Q: What does r2SCAN give for cubic ZrSiO4 (space group F-43m)?
A: The unit cell volume (24 atoms) is 559.8 Å³.

Q: What does r2SCAN give for orthorhombic NaAg2In5 (space group Immm)?
A: The unit cell volume (16 atoms) is 398.6 Å³.

Task: estimate the r2SCAN result for NaBaOs2O6 (space group P4/mmm).
Answer: volume of the unit cell 122.4 Å³, number of formula units Z 1 and volume per atom 12.24 Å³

Q: What does PBE+D3(BJ) give for Hf3V2Se6Te4 (space group P3m1)?
A: The unit cell volume (15 atoms) is 359.6 Å³.

Task: estimate the r2SCAN+D4 result for TiSe5 (space group Cmcm).
Answer: unit cell volume 590.2 Å³ and number of formula units Z 4

Task: estimate the PET-MAD-S 1.6 (machine-learned potential) result for rhombohedral SrCaNBr (space group R3m).
Answer: volume of the conventional unit cell (hexagonal axes) 269.5 Å³, number of formula units Z 3 and volume per atom 22.46 Å³

Q: What does WC give for ordered Hf0.5Zr0.5O2 (space group P-4m2)?
A: The cell volume is 66.15 Å³, the number of atoms in the cell is 6 and the volume per atom is 11.02 Å³.

Task: estimate the PBE result for cubic Be5Al (space group F-43m).
Answer: unit cell volume (Z = 4) 222.7 Å³

Q: What does PBEsol give for rhombohedral Cd3InGaO6 (space group R3m)?
A: The unit cell volume (hexagonal axes, 33 atoms) is 474.2 Å³ and the volume per atom is 14.37 Å³.

Task: estimate the PBE result for hexagonal CsY2Te3 (space group P6_3/mmc).
Answer: volume of the conventional unit cell 437.3 Å³ and number of atoms in the cell 12

Task: estimate the PBE result for rhombohedral InAlO3 (space group R3c).
Answer: unit cell volume (hexagonal axes) 316.4 Å³ and number of atoms in the cell 30

Q: What does r2SCAN give for orthorhombic Pb2ScF7 (space group Immm)?
A: The unit cell volume is 269.8 Å³ and the number of formula units Z is 2.

Task: estimate the r2SCAN result for LaBiTeO6 (space group P212121).
Answer: cell volume (Z = 4) 535.3 Å³

Q: What does PET-OMAD-S (machine-learned potential) give for hexagonal BaNiO3 (space group P6_3mc) (remark: doubtful)?
A: The cell volume V (Z = 2) is 129.9 Å³ and the volume per atom is 12.99 Å³.

Task: estimate the MACE-MPA-0 (machine-learned potential) result for HfSnO4 (space group P2/c).
Answer: conventional cell volume (12 atoms) 149.0 Å³

Q: What does r2SCAN+rVV10 give for rhombohedral Sn2RuSe6 (space group R-3)?
A: The unit cell volume (hexagonal axes) is 680.1 Å³ and the number of formula units Z is 3.

Task: estimate the PET-MAD-S 1.6 (machine-learned potential) result for rhombohedral LaMgPS (space group R-3m).
Answer: cell volume V (hexagonal axes) 595.5 Å³, number of atoms in the cell 24 and volume per atom 24.81 Å³

Q: What does rev-vdW-DF2 give for monoclinic Ge2SSe (space group P2_1/m)?
A: The unit cell volume is 177.5 Å³ and the number of formula units Z is 2.

Q: What does PBEsol give for CaCuAs (space group P63/mmc)?
A: The unit cell volume is 116.3 Å³ and the number of atoms in the cell is 6.

Q: What does r2SCAN give for tetragonal ordered In0.25Al0.75P (space group P-4m2)?
A: The cell volume V is 173.4 Å³, the number of atoms in the cell is 8 and the volume per atom is 21.68 Å³.

Task: estimate the PET-OMat-S+D3(BJ) (machine-learned potential) result for GaAl2Sb3 (space group P3m1).
Answer: cell volume (Z = 1) 174.2 Å³

Task: estimate the r2SCAN+D3(BJ) result for orthorhombic As2S3 (space group Pnma).
Answer: volume of the unit cell 435.4 Å³ and number of atoms in the cell 20

Task: estimate the HSE06 result for beta-MnO2.
Answer: conventional cell volume 54.54 Å³, number of formula units Z 2 and volume per atom 9.090 Å³

Task: estimate the EAM (force field) result for hexagonal Mg2Pd (space group P6_222) (remark: doubtful: it relaxed to a cell whose proportions differ from the given one's by over 8%).
Answer: unit-cell volume 368.2 Å³ and number of formula units Z 6